First-principles data

Calculations on Ba6FGe2N [P2_1/c] with r²SCAN+rVV10 yield a shear modulus of 18.9 GPa, an elastic modulus of 48.0 GPa, a negative ratio of transverse to axial strain of 0.27, a density ρ of 5.26 g/cm^3, a bulk modulus B of 34.9 GPa and a universal anisotropy of 0.14. With HSE06, we obtain for Al2Br8InTl [R-3] a calculated smallest direct band-gap energy Eg,dir of 4.45 eV, a calculated E_gap with SO coupling of 4.00 eV and a calculated direct band gap with SOC of 4.00 eV. Calculations on Ce2NaRb3Se6 [C2/m] with r²SCAN+rVV10 yield a Vzz(Na) of 0.32 ×10²¹ V/m², a η of the EFG at Na of 0.35, an absolute value of the nuclear quadrupole coupling constant of sodium of 0.806 MHz, a highest Na NQR frequency of 0.412 MHz, a Vzz(Ce) of 3.83 ×10²¹ V/m² and a η of the EFG at Ce of 0.10. Calculations on AlCu2OSe3Tl [P1] with SevenNet-0 (machine-learned potential) (remark: without LO-TO splitting) yield a highest phonon wavenumber at q = 0 (without LO–TO splitting) of 662 cm^-1. With r²SCAN+rVV10, we obtain for amorphous silicon aluminum lanthanum oxynitride (Si0.52Al0.34La0.14O1.509N0.168) (remark: a learned potential made the glass) a high-frequency dielectric constant of 2.79 and a static dielectric constant of 8.44. Calculations on WRh2 [Pnma] with r²SCAN yield an interband ε2 at 3 eV of 32 and an interband ε2 at 5 eV of 12. With PBEsol, we obtain for NpOs2Si2 [I4/mmm] a magnetic moment of 0.64 μB/atom. With PBEsol, we obtain for Ca2Cl2FH [P-4m2] a c13 of 41.22 GPa, a c33 of 59.22 GPa, a c44 of 35.02 GPa, a ν_VRH of 0.268, a longitudinal wave velocity of the polycrystalline aggregate of 5.638 km/s and a shear sound speed (polycrystalline) of 3.176 km/s. Calculations on Sb3Sc4Te [Cmmm] with r²SCAN+rVV10 yield an atomic volume of 25.1 A^3/atom. Calculations on cubic Pt(100) on top of tetragonal SrZnF4(001) with r²SCAN+rVV10 with HSE06 band edges (remark: this method failed a lab check: a barrier's change between two metals on one substrate) yield a Schottky barrier to the conduction band of 2.66 eV and a Schottky barrier to the valence band of 5.00 eV. With r²SCAN + SOC, we obtain for electrons in the conduction band of yttrium dititanate [C2/m] (remark: The electrons are so heavy that they may hop rather than move in bands, which the calculation assumes) a maximum S²σ/τ at 300 K of 13 ×10¹⁰ W/(m K² s), a maximum S²σ/τ at 600 K of 12 ×10¹⁰ W/(m K² s) and a maximum S²σ/τ at 900 K of 9.6 ×10¹⁰ W/(m K² s). Calculations on Mg4Zn3 [P6/mmm] with r²SCAN yield a worst-axis resistivity scaling figure of merit ρ0 × λ of 12.4 ×10⁻¹⁶ Ω m².